Calculated properties

According to r²SCAN, delta-strontium metasilicate has a volume of the unit cell of 425.1 Å³, a number of atoms in the cell of 30 and a volume per atom of 14.17 Å³.
At the r²SCAN+rVV10 level, ZrSnI$_6$ (space group P$\bar{3}$1c, trigonal) shows a volume of the unit cell of 660.2 Å³ and a number of atoms in the cell of 16.